Pm$_{4}$TlTe$_{3}$ (Cmmm, #65) / r²SCAN+rVV10 / ρ$_{calc}$: 7.71 g cm⁻³ / E$_{hull}$ (compound itself excluded from the hull): 14 meV/atom / DOS at the Fermi level: 0.40 per eV per atom
MgGd$_{2}$Na$_{2}$Si$_{4}$O$_{12}$F$_{2}$ (P2$_{1}$/c, #14) / r2SCAN / EFG V$_{zz}$ (F): -3.47 ×10²¹ V/m² / (V$_{xx}$ − V$_{yy}$)/V$_{zz}$ at the F site: 0.65
CuHgSI (Pna21) / r²SCAN+rVV10 / hole eff. mass (a direction): 0.75 m_0 / hole effective mass along the b axis: 1.9 m_0 / m*$_{h}$,∥c: 3.0 m_0
VP(10$\bar{1}$0) [P6$_{3}$/mmc]/NbP(101) [I4$_{1}$md] / r²SCAN+rVV10 / work per unit area to separate the interface into two free surfaces: 2.55 J m⁻² / shortest film–substrate distance: 2.30 angstrom / contact potential difference: 0.37 eV
orthorhombic Mo$_{3}$Y$_{2}$O$_{12}$ (Pbcn, #60) / r2SCAN / static dielectric constant κ: 7
Cd$_{2}$Mg$_{2}$RbAs$_{3}$ (R$\bar{3}$m, #166) / HSE06 / calculated minimum direct band gap: 0.85 eV / bandgap calculated with spin–orbit coupling (SOC): 0.77 eV
KAgVBr6 (C2) / r²SCAN+U+rVV10 shifted to the HSE06 gap / calculated energy difference ΔE (absorption onset minus band gap): 0.17 eV / direct absorption onset at α = 10 μm⁻¹: 1.74 eV / ideal PCE at 0.5 μm absorber thickness (direct transitions only): 26.8 %
RuW$_{2}$B$_{2}$ (Immm, #71) / r2SCAN / ρλ product along the least favorable axis: 21.7 ×10⁻¹⁶ Ω m²
Ni$_{3}$Sb$_{2}$Te$_{2}$ (Cm, #8), (20$\bar{1}$) slab / the study of adsorption in HSE06 (starting from r²SCAN's structures) (remark: on one of two sides that nearly tie) / energy of adsorption of OH from the Heyd–Scuseria–Ernzerhof (HSE06) functional: 0.51 eV / ΔE_Cl* (HSE06): -0.49 eV / HSE06-calculated ΔE_Cl* − ΔE_OH*: -1.006 eV
In$_{0.25}$Al$_{0.4375}$Ga$_{0.3125}$N/In$_{0.1875}$Al$_{0.1875}$Ga$_{0.625}$N heterostructure (substrate: GaN(0001)) / HSE06+SOC / calculated E$_{g}$(second layer): 2.895 eV
NbYN$_{2}$ (P6$_{3}$/mmc, #194), electrons in the conduction band / r²SCAN+SOC (remark: The undoped crystal's own electrons and holes change the coefficient by 10 μV/K or more up to 10¹⁹ per cm³ at 300 K, up to 10¹⁹ at 600 K and up to 10²⁰ at 900 K, and the second set's often at heavier doping and lower temperature too. Those values, of which some even have their sign reversed, hang on the gap, and on giving electrons and holes the same relaxation time. r2SCAN usually makes a gap too narrow. HSE06 gives these bands a gap of 0.35 eV) / Seebeck coefficient at 300 K and a carrier concentration of 1e+19 cm⁻³: -234 uV/K / Seebeck coefficient at 300 K and a carrier concentration of 1e+20 cm⁻³: -109 uV/K / Seebeck coefficient at 300 K and a carrier concentration of 1e+21 cm⁻³: -34 uV/K
Pt$_{6}$AmB$_{2}$ (P6/mmm, #191) / r2SCAN / 6d orbital population per Am atom (occupied states): 2.1 / centre of gravity of the occupied Am 6d states with respect to the Fermi energy: -3.61 eV / 5f orbital population per Am atom (occupied states): 6.6 / centre of gravity of the occupied Am 5f states with respect to the Fermi energy: -0.50 eV / 5d orbital population per Pt atom (occupied states): 8.9 / centre of gravity of the occupied Pt 5d states with respect to the Fermi energy: -3.67 eV
ZrGeTe$_{4}$(010) [Cmc2$_{1}$]/CeO$_{2}$(110) [Fm$\bar{3}$m] / r²SCAN+rVV10 / work per unit area to separate the interface into two free surfaces: 0.344 J m⁻² / shortest film–substrate distance: 3.14 angstrom / interfacial dipole: 0.370 eV
PbTi(PO4)2 (C2/c), holes / r²SCAN+SOC / Seebeck coefficient at 900 K and a carrier concentration of 1e+18 cm⁻³: 794 uV/K / Seebeck coefficient at 900 K and a carrier concentration of 1e+19 cm⁻³: 596 uV/K / Seebeck coefficient at 900 K and a carrier concentration of 1e+20 cm⁻³: 398 uV/K / Seebeck coefficient at 900 K and a carrier concentration of 1e+21 cm⁻³: 199 uV/K
AgMg2AlTe4 (I-42m) / r²SCAN+rVV10 / G: 14.5 GPa / tensile modulus: 39.1 GPa / negative ratio of transverse to axial strain: 0.35 / ρ$_{calc}$: 4.53 g cm⁻³ / bulk modulus of elasticity: 43.3 GPa / universal anisotropy index (5G_V/G$_{R}$ + K$_{V}$/K$_{R}$ − 6): 0.83
ReTiCa$_{2}$O$_{6}$ (P2$_{1}$/c, #14), (20$\bar{1}$) slab / r2SCAN / E$_{surf}$: 1.5 J m⁻²
TaVGe (I4/mmm, #139) / PET-OMat-S (machine-learned potential) / min. optical phonon freq. at Γ (imag. as negative): 91.05 cm-1
KCs$_{2}$AsO$_{4}$ (P2$_{1}$/m, #11) / r2SCAN / B$_{0}$: 30 GPa
La$_{2}$MgCa (P4mm, #99), (110) slab, film thickness 7.8 Å / BEEF-vdW (remark: doubtful: it includes the strain energy of another functional's geometry) / E$_{surf}$: 0.7 J m⁻²
Ti$_{9}$Zn$_{8}$Mg$_{6}$O$_{32}$ (R$\bar{3}$m, #166) / r²SCANh / calculated band gap E$_{g}$: 4.0 eV
AlGa$_{2}$Zn$_{9}$ (P4/mmm, #123), neutral Zn vacancy (VZn), Wyckoff position 2e at (0, 0.5, 0.5), Zn-rich limit / r2SCAN / defect formation energy without geometry optimisation: 0.25 eV
GaMnTlSe$_{3}$ (P2$_{1}$/m, #11) / r²SCAN+rVV10 / energy above hull (E$_{hull}$): 86 meV/atom / atomisation energy per atom: 3.50 eV per atom / ρ$_{calc}$: 6.03 g cm⁻³ / DFT+SOC formation energy: -0.651 eV per atom
InAu$_{2}$Tb$_{2}$ (P4/mbm, #127) / r2SCAN / optical absorption per unit volume of a small spherical particle in water between 400 and 700 nm: 19 μm²/μm³ / optical absorption per unit volume of a small spherical particle in water between 700 and 1350 nm: 4.6 μm²/μm³
C$_{14}$H$_{32}$I$_{4}$P$_{2}$Se$_{2}$ (P$\bar{1}$, #2) / r²SCAN+rVV10 / C45: -1.1 GPa / C46: 0.5 GPa / C56: -0.1 GPa
P4/mbm KAlF4(001) on Cmcm NaAlF4(010) / r²SCAN+rVV10 with HSE06 band edges / valence-band edge of the film above that of the substrate: 0.268 eV / conduction-band edge of the film above that of the substrate: 0.674 eV
IrZnCsCl$_{6}$ (P312, #149) / PBEsol (remark: doubtful) / harmonic average of the effective mass of holes over crystal directions: 2.869 m_0
W$_{3}$CrLi$_{4}$O$_{12}$ (P1, #1) / r²SCAN+U / splitting between the top valence band and the next same-spin band: 0.98 eV
CaLaAuNi (Amm2) / HSE06 / calculated band gap E$_{g}$: 0.0 eV
Zn$_{2}$CdMgSe$_{4}$ (I$\bar{4}$2m, #121), H interstitial ($\mathrm{H_{i}}$) / HSE06 / (+1/-1) defect level above the top of the valence band: 1.77 eV / (+1/-1) defect level below the bottom of the conduction band: 0.66 eV
ZnZrSc (I4mm, #107) / r2SCAN / bare intraband plasma frequency ħω_p: 2.96 eV / lowest of the three principal unscreened plasma energies: 1.94 eV / lowest bulk plasmon energy: 14.42 eV / solar absorptance at zero transmittance: 42 % / luminous transmittance T$_{lum}$ for a 10 nm thin film: 23 % / bandwidth of hyperbolic dispersion: 0.00 eV
Ba2ZnF6 (I4/mmm) / r2SCAN / energy above hull (E$_{hull}$): 4 meV/atom / atomisation energy per atom: 4.87 eV per atom / ρ$_{calc}$: 5.56 g cm⁻³
Sr3Ga2As4 (C2/c) / r²SCAN+rVV10 / energy above hull (E$_{hull}$): 0.0 meV/atom / atomisation energy per atom: 3.74 eV per atom / ρ$_{calc}$: 4.86 g cm⁻³ [experimental value: density = 4.847 g/cm³ (single crystal, 200 K, calculated from X-ray cell)]